Calculated properties

* RhC4N2H4Br2 (Cmmm): r²SCAN+rVV10 density 3.519 g/cm³, mean distance to the nearest neighbour 1.432 Å, lattice constant a 6.851 Å, lattice constant b 12.37 Å, mean distance from the Rh site to its 2 nearest neighbours 2.027 Å
* Ag2Au9In (P4/mmm): DFT-r2SCAN bulk modulus 136 GPa
* LiP (P3221): DD-r²SCANH computed band gap 0.6 eV
* hexagonal KBaAs (P6<sub>3</sub>/mmc): r²SCAN+rVV10 electron density of states mass 0.58 m_e, effective density of conduction states at 300 K 1.1e+19 per cm³, distance to the next conduction band 0.34 eV, hole mass 0.27 m_e, hole density of states mass 0.33 m_e, effective density of valence states at 300 K 4.7e+18 per cm³